Calculated properties

formula & symmetry & theory & result \\
\hline
monoclinic In$_{5}$AlAs$_{6}$ & No. 8 & PBEsol & unit-cell volume 653.5 Å³; number of formula units Z 2; volume per atom 27.23 Å³ \\
tetragonal Pt$_{5}$Y$_{2}$P$_{2}$ & No. 123 & HSE06 & conventional cell volume 151.5 Å³; number of formula units Z 1 \\
hexagonal AgYGe & No. 186 & LDA & volume of the unit cell 118.2 Å³; number of atoms in the cell 6 \\
C15 Laves phase Ir$_{2}$Ce & - & PET-OMATPES (a learned potential that was trained on r2SCAN), at its own relaxed structure and not DFT's & unit cell volume (24 atoms) 437.5 Å³ \\
Ru3Pt2Ag & Cm & r2SCAN & conventional cell volume (Z = 2) 176.1 Å³ \\
rhombohedral GaLiO$_{2}$ & No. 160 & PBEsol & conventional cell volume (hexagonal axes) 129.7 Å³; number of formula units Z 3 \\
Ag2RuBr6 & R-3 & rVV10 & unit cell volume (hexagonal axes) 719.6 Å³; number of formula units Z 3 \\
monoclinic TaV$_{2}$ZrN$_{4}$ & No. 10 & r2SCAN & unit-cell volume (8 atoms) 83.01 Å³; volume per atom 10.38 Å³ \\
hexagonal Hg$_{2}$La & No. 191 & LDA & volume of the unit cell 72.87 Å³; number of atoms in the cell 3 \\
Ca2Sc2Sn2O & I4/mmm & r2SCAN & unit cell volume 323.3 Å³; number of atoms in the cell 14; volume per atom 23.09 Å³ \\
rhombohedral B$_{2}$Al$_{2}$P$_{3}$Sb & No. 160 & HSE06 & cell volume (hexagonal axes) 412.0 Å³; number of atoms in the cell 24 \\
orthorhombic CoLaO$_{3}$ & No. 62 & PET-OMat-S (machine-learned potential) & unit-cell volume 233.0 Å³; number of atoms in the cell 20 \\